Calculated properties

Crystal, Symmetry, Method, Result
Mg5AgSn4, P4/mmm, r²SCAN, volume of the unit cell 224.3 Å³; number of atoms in the cell 10
La3Cu3Al, Cmcm, r²SCAN, volume of the unit cell 646.0 Å³; number of formula units Z 4; volume per atom 23.07 Å³